Calculated properties

Q: What does vdW-DF3-opt2 give for CrB-type strontium monogermanide (001) (10.3 Å thick) (remark: doubtful: it includes the strain energy of another functional's geometry)?
A: The γ_surf is 0.74 J m-2.

Task: estimate the r2SCAN+U result for FeSnF4 (101) [P-1, #2] (terminated by half a plane of Fe, with F beneath).
Answer: γ_surf 0.35 J m-2

Task: estimate the DFT (r2SCAN) result for BiAlTeO6 (100) [Pna21, #33].
Answer: γ_surf 1.03 J m-2

Q: What does DFT (r2SCAN) give for Cs10AsPS8Cl4 (120) [Imm2, #44]?
A: The γ_surf is 0.19 J m-2.